Computed values

| Formula | Symmetry | Functional | Result |
|---|---|---|---|
| Mg2Ir3Ga | R-3m | PBEsol | cell volume (hexagonal axes, Z = 3) 287.7 Å³ |
| orthorhombic Hf2Pb2N3F3 | No. 47 | PBE | cell volume (Z = 1) 152.0 Å³; volume per atom 15.20 Å³ |
| cubic PtMoNb6 | No. 200 | BLYP | cell volume 146.8 Å³; number of atoms in the cell 8; volume per atom 18.35 Å³ |
| monoclinic HfMgS3 | No. 12 | r2SCAN | cell volume (Z = 4) 427.4 Å³; volume per atom 21.37 Å³ |
| trigonal Sb4As2Se3 | No. 164 | HSE06+D3 | cell volume 218.9 Å³; number of atoms in the cell 9 |
| monoclinic PdHfS4 | No. 10 | LDA | cell volume (6 atoms) 112.0 Å³; volume per atom 18.66 Å³ |
| cubic Si3C5 | No. 215 | PET-OMAD-S (machine-learned potential) | cell volume 73.00 Å³; number of atoms in the cell 8 |
| rhombohedral sodium chloride | No. 160 | MACE-MPA-0 (machine-learned potential) | cell volume (hexagonal axes) 744.3 Å³; number of formula units Z 12 |
| hexagonal Pb5Rh3Cs | No. 191 | r2SCAN | cell volume 268.5 Å³; number of atoms in the cell 9 |
| Sc2GeSb2Se7 | P-3m1 | LDA | cell volume (Z = 1) 284.0 Å³; volume per atom 23.67 Å³ |
| rhombohedral NiBaBr6 | No. 166 | PBEsol | cell volume (hexagonal axes) 657.8 Å³; number of formula units Z 3 |
| TaTiO4 | Cmmm | SevenNet-0 (machine-learned potential) | cell volume (Z = 2) 137.6 Å³; volume per atom 11.46 Å³ |
| tetragonal AlCoRhMn | No. 111 | MACE-MPA-0 (machine-learned potential) | cell volume 207.1 Å³; number of formula units Z 4 |
| Ti6IrPd | I4/mmm | r2SCAN+SOC | cell volume 255.9 Å³; number of formula units Z 2 |
| orthorhombic NiFeB | No. 69 | PET-OMat-S (machine-learned potential) | cell volume (Z = 8) 211.2 Å³; volume per atom 8.798 Å³ |
| rhombohedral SnSi4Ge5 | No. 160 | PBEsol | cell volume (hexagonal axes) 676.9 Å³; number of formula units Z 3 |